{"formula": "monoclinic Ir4Si5 (001)/cubic nickel monoaluminide (111) interface", "xc": "r2SCAN+rVV10", "work of separation [J/m²]": 3.78, "shortest distance across [Å]": 2.16, "contact potential [eV]": 0.25}
{"formula": "rhombohedral CGeTa2", "sg": "R3m", "xc": "DFT-r2SCAN", "resistivity times mean free path along worst axis [×10⁻¹⁶ Ω m²]": 19.0}
{"formula": "triclinic Ca2O6TiW", "sg": "P-1", "xc": "DFT-HSE06", "calculated band gap [eV]": 0.27}
{"formula": "monoclinic O2Si", "sg": "Cm", "experiment": "O2Si (phase not stated): band gap = 9.0 eV (300 K)", "xc": "DFT-HSE06", "calculated band gap [eV]": 7.41}
{"formula": "A15 Cr3Ir", "xc": "DFT-r2SCAN", "largest spin moment within a sphere [μB]": 2.04}
{"formula": "rhombohedral GaI6In2La", "sg": "R3", "xc": "r2SCAN+rVV10", "energy above hull [meV/atom]": 103, "cohesive energy [eV/atom]": 3.03, "density [g/cm³]": 4.51, "formation energy with spin-orbit coupling [eV/atom]": -0.882}
{"formula": "C8H18N4O4", "sg": "P21/c", "xc": "r2SCAN+rVV10", "energy above hull [meV/atom]": 417, "cohesive energy [eV/atom]": 4.07, "density [g/cm³]": 1.46}
{"formula": "tetragonal Ga3Nb5", "sg": "I4/mcm", "xc": "r2SCAN, from the Fermi surface", "mean plasma frequency [eV]": 2.71}
{"formula": "monoclinic AgCrHfS4", "sg": "P2", "xc": "DFT-r2SCAN", "net moment [μB/atom]": 0.00}
{"formula": "Rh2NiSn", "sg": "I4/mmm", "xc": "DFT-r2SCAN", "mean Bader basin volume (Rh) [Å³]": 16.1, "mean Bader basin volume (Ni) [Å³]": 11.2, "mean Bader basin volume (Sn) [Å³]": 14.4}
{"formula": "(110)-oriented tetragonal Au5Pt4 surface", "sg": "I4/mmm", "case": "6.0 Å film", "xc": "DFT-HSE06", "work function [eV]": 5.64}
{"formula": "monoclinic Al3Ca2Cu2", "sg": "C2/m", "xc": "DFT-r2SCAN", "bulk modulus [GPa]": 64}